Calculated properties

Task: estimate the r²SCAN+U+rVV10 shifted to the HSE06 gap result for Cl8 Fe2 Na1 Rb3 in C2/m, no. 12.
Answer: refractive index at 589 nm for light polarized at 11° to a 1.64, refractive index at 589 nm for light polarized along b 1.64 and principal index of refraction at λ = 589 nm with vibration direction 11° from c 1.68

Task: estimate the r²SCAN result for vacancy-mediated magnesium diffusion on the zirconium sublattice in O2 Zr1 in P21/c, no. 14 (monoclinic, q=-6) (remark: The guest and the vacancy have formal charges of one sign, so they may repel, and be kept together only by the definition).
Answer: migration barrier along [0 0 1] 1.89 eV, energy of the highest-lying transition state in which the impurity atom moves 1.54 eV, upper-bound migration energy E_m parallel to the (1 0 0) plane 2.33 eV and three-dimensional diffusion barrier (upper limit) 3.14 eV

Task: estimate the r²SCAN result for Ca1 Pd9 Sb2 in P4/mmm, no. 123.
Answer: Drude plasma frequency 2.76 eV, square root of the mean-square Fermi velocity 4.15 ×10⁵ m/s, electrical resistivity times electron MFP 29.2 ×10⁻¹⁶ Ω m², smallest intraband plasma frequency 2.72 eV, maximum Drude plasma frequency 2.79 eV and best-axis ρλ 28.7 ×10⁻¹⁶ Ω m²

Q: What does r²SCAN give for O3 Sr1 Zn2 in Immm, no. 71?
A: The (∂E_g/∂T)_V at 300 K is -0.43 meV/K, the electron-phonon zero-point renormalization of the band gap (fixed lattice) is -331 meV and the explicit electron-phonon contribution to the E_g shift at 300 K (zero-point plus thermal) is -392 meV.

Task: estimate the r²SCAN result for Nb3 Rh7 in Cmmm, no. 65.
Answer: crystallographic density D_x 11.25 g/cc, signed distance to the hull of all other phases (positive above) -10 meV atom⁻¹, cohesive energy 6.30 eV atom⁻¹ and density of states at the Fermi energy 0.54 per eV per atom

Task: estimate the r²SCAN+rVV10, corrected for spin-orbit coupling result for Co1 O6 Ta2 in P42/mnm, no. 136.
Answer: ΔH_f -2.73 eV atom⁻¹

Task: estimate the r²SCAN result for As1 In4 S3 in I4/mmm, no. 139.
Answer: indium 5s density of states at the Fermi energy per eV per indium atom 0.30, indium 5p density of states at the Fermi energy per eV per indium atom 0.12, arsenic 4s density of states at the Fermi energy per eV per arsenic atom 0.025, arsenic 4p density of states at the Fermi energy per eV per arsenic atom 0.19 and sulfur 3p density of states at the Fermi energy per eV per sulfur atom 0.24

Task: estimate the r²SCAN result for Ca1 Ga1 In2 in I4/mmm, no. 139.
Answer: lightness (L*) 89, color coordinate a* 1, b* (CIELAB color) 0.00 and chroma (C*_ab) 1

Task: estimate the r²SCAN+SOC result for RbY2Cu3S5 in Cmcm.
Answer: SOC-corrected r2SCAN band gap 1.71 eV

Q: What does r²SCAN+rVV10 give for a hexagonal Ti2AlC(0001)/zircon-type YVO4(110) stack (remark: this method failed a lab check: work of separation)?
A: The work per unit area to separate the interface into two free surfaces is 2.99 J m-2.

Q: What does r²SCAN give for B4 Fe1 Ir4 Y2 in Fmmm, no. 69?
A: The average net Bader charge per Y atom is 1.80 e, the average net Bader charge per Fe atom is -0.03 e, the average net Bader charge per Ir atom is -0.79 e and the average net Bader charge per B atom is -0.10 e.

Task: estimate the r²SCAN result for K3Rh3NpS8 in R-3m.
Answer: magnetic moment 0.00 μB per atom

Q: What does r²SCAN give for CdAu2Sn in Pm?
A: The volume is 21.0 Å3/atom.

Q: What does HSE06+BSE give for AlTaO4 in Cmmm?
A: The binding energy of the first direct exciton is 0.614 eV and the RI at 589 nm (incl. excitons) is 2.143.

Q: What does r²SCAN+rVV10 give for Ac6 S14 Si2 Zn1 in P3, no. 143?
A: The convex hull distance ΔE_hull is 0.0 meV atom⁻¹, the cohesive energy is 5.39 eV atom⁻¹, the crystallographic density D_x is 5.52 g/cc and the SOC-corrected formation energy is -2.016 eV atom⁻¹.

Task: estimate the HSE result for EuDyCuS3 in Pnma (remark: 4f levels left out).
Answer: calculated minimum direct energy gap 1.51 eV

Q: What does r²SCAN give for La2PtSi3 in Fmmm?
A: The volume is 22.0 Å3/atom.

Q: What does r²SCAN+U+rVV10 give for Br2 Cl2 Mo1 in C2/m, no. 12?
A: The 4d-projected electron count per Mo site in the occupied bands is 4.5, the 4p-projected electron count per Br site in the occupied bands is 5.2, the Br 4p-band center vs. VBM (occupied states) is -2.53 eV, the 3p-projected electron count per Cl site in the occupied bands is 5.3 and the Cl 3p-band center vs. VBM (occupied states) is -2.14 eV.

Task: estimate the GGA-PBEsol result for B6 Hf1 Sc2 in P6/mmm, no. 191.
Answer: ΔH_f -0.97 eV atom⁻¹

Task: estimate the HSE06+SOC result for electrons in Cu2CdSiTeSe3 in Cm.
Answer: highest power factor normalised by the relaxation time at 300 K with a Seebeck coefficient of magnitude no less than 100 microvolts per K 1.5 ×10¹⁰ W/(m K² s), highest power factor normalised by the relaxation time at 600 K with a Seebeck coefficient of magnitude no less than 100 microvolts per K 5.3 ×10¹⁰ W/(m K² s) and highest power factor normalised by the relaxation time at 900 K with a Seebeck coefficient of magnitude no less than 100 microvolts per K 17 ×10¹⁰ W/(m K² s)

Task: estimate the r²SCAN result for Al2 Se4 Te1 in I4/m, no. 87 (1 GPa).
Answer: lowest ω_opt(Γ) (< 0 if imaginary) 95.63 cm^-1, lattice thermal conductivity (κ_xx + κ_yy + κ_zz)/3 at 300 K 5.190 W m⁻¹ K⁻¹, lattice contribution to the thermal conductivity normal to the c axis at 300 K 4.408 W m⁻¹ K⁻¹, lattice thermal conductivity κ_L along c at 300 K 6.753 W m⁻¹ K⁻¹ and average κ_L at 300 K (isotopically pure) 5.338 W m⁻¹ K⁻¹

Task: estimate the r²SCAN result for Au2 Rh1 Sn1 in P4/mmm, no. 123.
Answer: volume 17.2 Å3/atom

Task: estimate the r²SCAN result for Ir1 O8 Ru3 in Immm, no. 71.
Answer: redness minus yellowness (a* − b*) 6.8

Task: estimate the HSE result for Ca3USc2As6 in C2/m.
Answer: calculated bandgap 1.38 eV

Q: What does r²SCAN+U give for Fe3Am(BO3)4 in C2?
A: The effective electron mass in the a direction is 9.1 m_e.

Measurements on ErP (Fm-3m) find a resistivity of 150 μΩ cm (298 K, epitaxial film).
Q: What does r²SCAN give for NaCl-type ErP?
A: The room-temperature resistivity is 29.0 μΩ·cm.

Task: estimate the HSE result for chalcopyrite AgFeSe2 in I-42d, no. 122.
Answer: volume 24.6 Å3/atom

Task: estimate the r²SCAN result for Mo2 Ni5 Pt2 in C2/m, no. 12.
Answer: molybdenum 4d density of states at the Fermi energy per eV per molybdenum atom 1.49, nickel 3d density of states at the Fermi energy per eV per nickel atom 0.90 and platinum 5d density of states at the Fermi energy per eV per platinum atom 0.45

Q: What does r²SCAN give for Ta4Nb5Rh2 in C2/m?
A: The second-order elastic constant C44 is 66.9 GPa, the second-order elastic constant C55 is 75.8 GPa, the second-order elastic constant C66 is 62.7 GPa, the second-order elastic constant C15 is -4.7 GPa, the second-order elastic constant C25 is -7.3 GPa and the second-order elastic constant C35 is 1.7 GPa.

Task: estimate the GGA-PBEsol result for I6 Mg1 Rb1 Sb1 in P312, no. 149.
Answer: lowest ω_opt(Γ) (< 0 if imaginary) 21.17 cm^-1, orientationally averaged electronic relative permittivity ε_r,∞ 4.374, long-wavelength refractive index n_∞ averaged over polarisation directions 2.091 and optical birefringence (extraordinary minus ordinary) -0.318

Task: estimate the r²SCAN result for Ag5 Al2 Ga2 in C2/m, no. 12.
Answer: Re ε_r at 633 nm wavelength -20 and ε″(633 nm) 23

Task: estimate the r²SCAN0 result for C14H8O2 in P21/c (at 1 GPa).
Answer: calculated bandgap 3.95 eV